Simulation summary

Calculations on Ga$_{2}$TeSe in P6$_{3}$mc with r²SCAN+rVV10 yield a G-modulus of 18 GPa and an E of 44 GPa. Calculations on Ag2SiO3 in P212121 with r2SCAN meta-GGA yield a G-modulus of 20 GPa and an E of 56 GPa. Calculations on NiCu$_{5}$Cs$_{2}$Se$_{6}$ in P-4m2 with r2SCAN meta-GGA yield a G-modulus of 22 GPa and an E of 58 GPa. With r2SCAN meta-GGA, we obtain for Nb$_{4}$Ba$_{4}$O$_{11}$ in P4/mmm a G-modulus of 88 GPa and an E of 223 GPa. Calculations on BaCaMg2Ga2 in P-3m1 with r2SCAN meta-GGA yield a G-modulus of 24.2 GPa, an E of 58.9 GPa, a Poisson's ratio ν of 0.21, a theoretical density of 3.59 g/cm3, a bulk modulus (K) of 33.8 GPa and a universal anisotropic index of 0.41. With r2SCAN meta-GGA, we obtain for NiZn$_{9}$Mg$_{17}$O$_{27}$ in R3m a G-modulus of 104 GPa and an E of 260 GPa. With r²SCAN+rVV10, we obtain for C$_{14}$H$_{8}$Cl$_{4}$K$_{2}$O$_{5}$ in C2/c a G-modulus of 5.5 GPa, an E of 15.0 GPa, a Poisson's ratio ν of 0.36, a theoretical density of 1.90 g/cm3, a bulk modulus (K) of 16.5 GPa and a universal anisotropic index of 4.2. Calculations on La$_{8}$AsSe$_{3}$S$_{4}$ in R-3m with r²SCAN+rVV10 yield a G-modulus of 42.2 GPa, an E of 108 GPa, a Poisson's ratio ν of 0.28, a theoretical density of 6.00 g/cm3, a bulk modulus (K) of 80.1 GPa and a universal anisotropic index of 2.0. With r2SCAN meta-GGA, we obtain for Hf6Co16Si7 in Fm-3m a G-modulus of 128 GPa, an E of 319 GPa, a Poisson's ratio ν of 0.24, a theoretical density of 10.2 g/cm3, a bulk modulus (K) of 207 GPa and a universal anisotropic index of 0.02. Calculations on SrO2 in I4/mmm with r²SCAN+rVV10 yield a G-modulus of 52 GPa and an E of 130 GPa. Calculations on WTa$_{2}$B$_{2}$ in P4/mbm with r2SCAN meta-GGA yield a G-modulus of 224 GPa, an E of 539 GPa, a Poisson's ratio ν of 0.21, a theoretical density of 15.5 g/cm3, a bulk modulus (K) of 306 GPa and a universal anisotropic index of 0.06. Calculations on SnMn$_{3}$Ge$_{2}$ in P6/mmm with r2SCAN meta-GGA yield a G-modulus of 54 GPa. Calculations on FeSr$_{3}$SbO$_{7}$ in I4mm with r²SCAN+U yield a G-modulus of 69.5 GPa, an E of 175 GPa, a Poisson's ratio ν of 0.26, a theoretical density of 5.58 g/cm3, a bulk modulus (K) of 116 GPa and a universal anisotropic index of 0.34. With r²SCAN+U+rVV10, we obtain for MnCaSbO$_{7}$ in P-3 a G-modulus of 25 GPa and an E of 64 GPa. Calculations on ZnSiP in C2/m with r2SCAN meta-GGA yield a G-modulus of 39.4 GPa, an E of 99.5 GPa, a Poisson's ratio ν of 0.26, a theoretical density of 3.61 g/cm3, a bulk modulus (K) of 66.0 GPa and a universal anisotropic index of 2.7. Calculations on In$_{2}$Ti$_{4}$Hf$_{2}$N in I4/mmm with r2SCAN meta-GGA yield a G-modulus of 57.5 GPa, an E of 149 GPa, a Poisson's ratio ν of 0.30, a theoretical density of 8.38 g/cm3, a bulk modulus (K) of 123 GPa and a universal anisotropic index of 1.3.